DFT results

According to r²SCAN, PdCu₄Si (C2/m) has an elastic stiffness C44 of 86.5 GPa, an elastic stiffness C55 of 57.5 GPa, an elastic stiffness C66 of 52.5 GPa, an elastic stiffness C15 of 25.5 GPa, an elastic stiffness C25 of 15.1 GPa and an elastic stiffness C35 of -56.0 GPa.
According to r²SCAN, TbCr4Al8 (I4/mmm) has an elastic stiffness C11 of 235 GPa, an elastic stiffness C12 of 29.3 GPa, an elastic stiffness C13 of 41.5 GPa, an elastic stiffness C33 of 189 GPa, an elastic stiffness C44 of 88.7 GPa and an elastic stiffness C66 of 75.0 GPa.
At the r²SCAN level, NbFe₃Al₂ (C2/m) shows an elastic stiffness C11 of 271 GPa, an elastic stiffness C12 of 56.5 GPa, an elastic stiffness C13 of 69.4 GPa, an elastic stiffness C22 of 294 GPa, an elastic stiffness C23 of 38.3 GPa and an elastic stiffness C33 of 226 GPa.
At the r²SCAN level, Zr₂Pd₃Pt₃ (Pmmm) shows an elastic stiffness C44 of 115 GPa, an elastic stiffness C55 of 122 GPa and an elastic stiffness C66 of 109 GPa.
At the r²SCAN level, Fe₂Co₅ (C2/m) shows an elastic stiffness C44 of 152 GPa, an elastic stiffness C55 of 124 GPa, an elastic stiffness C66 of 157 GPa, an elastic stiffness C15 of 39.7 GPa, an elastic stiffness C25 of -2.5 GPa and an elastic stiffness C35 of -40.8 GPa.
At the r²SCAN level, Zr₅IrZn₄ (P4/mmm) shows an elastic stiffness C11 of 158 GPa, an elastic stiffness C12 of 120 GPa, an elastic stiffness C13 of 109 GPa, an elastic stiffness C33 of 154 GPa, an elastic stiffness C44 of 60.0 GPa and an elastic stiffness C66 of 73.3 GPa.
According to r²SCAN, Cu₂OF₂ (Fddd) has an elastic stiffness C11 of 32.1 GPa, an elastic stiffness C12 of 54.7 GPa, an elastic stiffness C13 of 17.5 GPa, an elastic stiffness C22 of 142 GPa, an elastic stiffness C23 of 40.6 GPa and an elastic stiffness C33 of 98.5 GPa.
According to r²SCAN, Rh₂FeGa (P4/mmm) has an elastic stiffness C11 of 262 GPa, an elastic stiffness C12 of 208 GPa, an elastic stiffness C13 of 175 GPa, an elastic stiffness C33 of 309 GPa, an elastic stiffness C44 of 110 GPa and an elastic stiffness C66 of 122 GPa.